Sr2RhAu3Ge4 (P-4m2) by r2SCAN => density 9.24 g/cm3
non-crystalline 79TiO2-21BaO (mol%) by r2SCAN+rVV10 (remark: a learned potential made the glass) => density 4.292 g/cm3, tensile modulus 91.910 GPa, average cation coordination 6.174, average bond length 2.206 Å, energy of formation ΔE_f -3.360 eV per atom
Sr2MgGa4Al3 (P-4m2) by r2SCAN => density 4.26 g/cm3
W2Si (I4/mcm) by r2SCAN => density 15.20 g/cm3, cohesion energy 7.00 eV per atom, N(E_F) 0.537 per eV per atom
AuPb4 (Ccce) by r2SCAN => density 11.69 g/cm3, energy relative to the most stable decomposition products 9 meV/atom, cohesion energy 2.99 eV per atom, N(E_F) 0.47 per eV per atom
In2Sb2Se5 (P-3m1) by r2SCAN+rVV10 => density 6.13 g/cm3, energy relative to the most stable decomposition products 97 meV/atom, cohesion energy 3.10 eV per atom, N(E_F) 0.22 per eV per atom
ordered AgMg2.5Cd1.5I9 (P321) by r2SCAN+rVV10 => density 5.17 g/cm3, energy relative to the most stable decomposition products 14 meV/atom, cohesion energy 2.54 eV per atom
a-Fe57Ni27Ta16 by r2SCAN (remark: a learned potential made the glass; some cells are partly ordered) => density 10.1 g/cm3
ScIn3Se6 (R3m) by r2SCAN+rVV10 => density 5.33 g/cm3, energy relative to the most stable decomposition products 11 meV/atom, cohesion energy 3.82 eV per atom
Ag3Mg2(PO4)3 (C2/c) by r2SCAN => density 4.80 g/cm3
amorphous Ti50Si24La13Nb13 oxide by r2SCAN+rVV10 (remark: a learned potential made the glass) => density 4.05 g/cm3
Ti2Fe2Zn (Immm) by r2SCAN => density 6.34 g/cm3
PrMg (Pm-3m) by r2SCAN => density 4.55 g/cm3, energy relative to the most stable decomposition products -18 meV/atom, N(E_F) 1.04 per eV per atom
FeScAl(PO4)3 (R3c) by r2SCAN+U => density 3.23 g/cm3
Y2Pt3AlGe4 (P-4m2) by r2SCAN => density 9.81 g/cm3
Sc2InO (P63/mmc) by r2SCAN => density 5.47 g/cm3, energy relative to the most stable decomposition products 93 meV/atom, cohesion energy 5.15 eV per atom, N(E_F) 0.26 per eV per atom